GGA-PBEsol gives ordered NiGe$_{0.25}$Si$_{0.75}$ [No. 6] (-3% isotropic strain within the (001) plane) a longest Ge bond length in the first coordination shell of 2.639 Å and an out-of-plane strain normal to (001) of 3.519 %.